DFT-r2SCAN gives monoclinic Co₂Sr₂LiN₃ (space group C2/c, no. 15) an electron effective mass at 10° from the c axis of 1.7 m0, an electron mass in a direction 10° away from the perpendicular to the b–c plane of 3.8 m0 and an electron effective mass along the b axis of 25 m0.

r2SCAN+rVV10 gives Tl2PbIn2Cl6 (space group C2/m) an effective mass of electrons at an angle of 16° to the crystallographic a axis of 0.38 m0, an electron effective mass along the b axis of 0.51 m0 and an effective mass of electrons at an angle of 16° to the normal of the ab plane of 0.57 m0.

r2SCAN+U gives orthorhombic Fe₃TlF₉ (space group Amm2, no. 38) an electron effective mass along the a axis of 38 m0 and a me*[001] of 39 m0.

r2SCAN+rVV10 predicts that triclinic C₂₂H₄₄N₂O₄ (space group P1̄, no. 2) has an electron effective mass along the b axis of 1.5 m0 and an electron mass in a direction 3° away from the perpendicular to the b–c plane of 5.0 m0.

DFT-r2SCAN gives tetragonal Ag₂SrO₂ (space group I4₁/amd, no. 141) an electron eff. mass (ab plane) of 2.0 m0 and a me*[001] of 0.39 m0.

r2SCAN+rVV10 gives Tl2YGaBr6 (space group R3) an electron eff. mass (ab plane) of 2.7 m0 and a me*[001] of 0.68 m0.